DFT results

ScPtIn2 (space group Cmcm) | DFT-r2SCAN | ρ × λ (worst axis) 21.9 ×10⁻¹⁶ Ω m²
BaZrIr (space group P4/nmm, #129) | DFT-r2SCAN | ρ × λ (worst axis) 24.3 ×10⁻¹⁶ Ω m²
Ru₂ZnB (space group Cmcm, #63) | DFT-r2SCAN | ρ × λ (worst axis) 30.4 ×10⁻¹⁶ Ω m²
PtTeS (space group C2/m, #12) | r2SCAN+rVV10 | ρ × λ (worst axis) 70.9 ×10⁻¹⁶ Ω m²